Calculated properties

Compound & Space group & Theory & Remark & Result \\
\hline
IrCoGe2Si2 & C2/m, No. 12 & DFT (PBEsol) & - & cell volume V 178.3 Å³; number of atoms in the cell 12; volume per atom 14.86 Å³ \\
Fe6Ni2C & Fm-3m, No. 225 & r2SCAN meta-GGA & - & cell volume V 393.5 Å³; number of formula units Z 4 \\
rhombohedral NaNbO3 & R3c, No. 161 & r2SCAN meta-GGA & - & cell volume V (hexagonal axes) 359.1 Å³; number of atoms in the cell 30 \\
Ge4As2Te7 & R-3m, No. 166 & r²SCAN+D4 & - & cell volume V (hexagonal axes) 1060 Å³; number of atoms in the cell 39; volume per atom 27.17 Å³ \\
WMo3S6Te2 & P3m1 & rVV10 & - & cell volume V 244.9 Å³; number of atoms in the cell 12 \\
Ga-II & I-43d, No. 220 & PET-OMat-S (machine-learned potential) & - & cell volume V 228.6 Å³; number of atoms in the cell 12; volume per atom 19.05 Å³ \\
Fe3Ni & Pm-3n, No. 223 & r2SCAN meta-GGA & - & cell volume V (Z = 2) 93.44 Å³ \\
Fe2AlB2 & Cmmm & MS-PBEl & - & cell volume V (10 atoms) 91.24 Å³ \\
Cu2ZnO4 & I41/a, No. 88 & r2SCAN meta-GGA & - & cell volume V 285.4 Å³; number of formula units Z 4 \\
V5Pd & C2/m, No. 12 & MEAM (force field) & doubtful: it relaxed to a cell whose proportions differ from the given one's by over 8% & cell volume V 169.0 Å³; number of atoms in the cell 12 \\
GePb4C5 & R3m, No. 160 & rev-vdW-DF2 & - & cell volume V (hexagonal axes) 505.9 Å³; number of atoms in the cell 30; volume per atom 16.86 Å³ \\
D019 MoCo3 & P63/mmc, No. 194 & DFT (PBE) & - & cell volume V 92.10 Å³; number of formula units Z 2 \\
NiInO3 & R3, No. 146 & r2SCAN meta-GGA & - & cell volume V (hexagonal axes, 30 atoms) 324.0 Å³ \\
Pb3Bi2S6 & Cmcm & B3LYP & it relaxed far from the starting structure & cell volume V 1236 Å³; number of formula units Z 4 \\
Mn5Al2 & R-3m, No. 166 & r2SCAN meta-GGA & doubtful & cell volume V (hexagonal axes, Z = 3) 283.9 Å³ \\
GaAl2Sb3 & P3m1 & DFT (PBE) & - & cell volume V 181.0 Å³; number of atoms in the cell 6 \\